1. Pb4TiO6 (space group Cc): HSE electronic contribution to the dielectric constant 4.82, refr. index 2.20, birefringence δ 0.102, electronic zero-frequency reflectivity R(0) 0.140, electronic polarizability α_e 28.0 Å³ per formula unit
2. orthorhombic ZnSrOSe (space group Cmc2_1): r²SCAN electronic contribution to the dielectric constant 4.60, phonon contribution to the static permittivity 5.79, refr. index 2.15, birefringence δ 0.186, electronic zero-frequency reflectivity R(0) 0.133, electronic polarizability α_e 11.0 Å³ per formula unit
3. triclinic RuCaO4 (space group P-1): r2SCAN and HSE06 electronic contribution to the dielectric constant 4.40, phonon contribution to the static permittivity 9.42, refr. index 2.10, birefringence δ 0.223, electronic zero-frequency reflectivity R(0) 0.126, electronic polarizability α_e 9.72 Å³ per formula unit
4. orthorhombic InScZnSe3 (space group Cmcm): r2SCAN and r2SCAN+rVV10 electronic contribution to the dielectric constant 9.27, refr. index 3.04, birefringence δ 0.039, electronic zero-frequency reflectivity R(0) 0.256, electronic polarizability α_e 25.3 Å³ per formula unit, maximum polar LO phonon wavenumber 285 1/cm
5. orthorhombic AlMgBO4 (space group Pnma): HSE electronic contribution to the dielectric constant 2.79, refr. index 1.67, birefringence δ 0.037, electronic zero-frequency reflectivity R(0) 0.063, electronic polarizability α_e 5.40 Å³ per formula unit; vs expt.: refractive index = 1.69 (sinhalite, single crystal, at 589 nm, mean of the principal indices), size of the birefringence = 0.038 (sinhalite, single crystal, at 589 nm, natural crystal containing some iron)
6. orthorhombic FeBaF4 (space group Cmc2_1): HSE06, on the structure from r2SCAN+rVV10 electronic contribution to the dielectric constant 2.40
7. monoclinic Ge2OF2 (space group C2/m): r2SCAN and r2SCAN+rVV10 (remark: has imaginary modes) electronic contribution to the dielectric constant 3.68, refr. index 1.92, birefringence δ 0.091, electronic zero-frequency reflectivity R(0) 0.099, electronic polarizability α_e 8.89 Å³ per formula unit, maximum polar LO phonon wavenumber 678 1/cm
8. Eu2BN2Br (space group R-3m): HSE electronic contribution to the dielectric constant 4.05, refr. index 2.01, birefringence δ 0.063, electronic zero-frequency reflectivity R(0) 0.113, electronic polarizability α_e 15.0 Å³ per formula unit